DFT results

HfWCSi (space group R3m) was studied in DFT (r2SCAN), where its electronic DOS in a window of about ±0.2 eV centered on the Fermi energy equals 0.249 states/eV per atom and its mean Fermi speed equals 3.753 10⁵ m/s.
Within DFT-PBEsol, TiW2Pt (space group Ama2) is found to have an electronic DOS in a window of about ±0.2 eV centered on the Fermi energy of 0.954 states/eV per atom, a G_H of 117.0 GPa, an E_VRH of 306.3 GPa, a Poisson's ratio (Hill) of 0.308, a polycrystalline longitudinal elastic wave velocity v_l of 5.068 km/s and a polycrystalline shear wave velocity of 2.667 km/s.
Within hybrid DFT (HSE06), intermetallic Ni3CuAl2 (space group P3m1) (+1.2% biaxial strain in the (11-20) plane) is found to have an electronic DOS in a window of about ±0.2 eV centered on the Fermi energy of 0.412 states/eV per atom, an E_strain of 2.713 meV per atom and an average in-plane stress (tensile positive) of 2.951 GPa.
Within DFT (r2SCAN), the intermetallic Nb3Ni2 (110) surface (space group I4/mmm) (9.0 Å film) is found to have an electronic DOS in a window of about ±0.2 eV centered on the Fermi energy of 1.095 states/eV per atom.